Simulation summary

Q: What does HSE06 + spin-orbit coupling give for AlAs0.3125Sb0.6875/In0.125Ga0.875As0.125Sb0.875 on InP(001)?
A: The barrier height for electrons going from AlAs0.3125Sb0.6875 to In0.125Ga0.875As0.125Sb0.875 is -0.137 eV, the barrier height for holes going from AlAs0.3125Sb0.6875 to In0.125Ga0.875As0.125Sb0.875 is -0.669 eV, the calculated bandgap of AlAs0.3125Sb0.6875 is 1.32 eV and the calculated bandgap of In0.125Ga0.875As0.125Sb0.875 is 0.517 eV.